With r2SCAN meta-GGA, we obtain for BaYSe2Cl [P4/mmm, #123] a K_0 of 49 GPa.

With PET-OMat-S (machine-learned potential), we obtain for Sr2AuAs [R-3m] a K_0 of 28 GPa.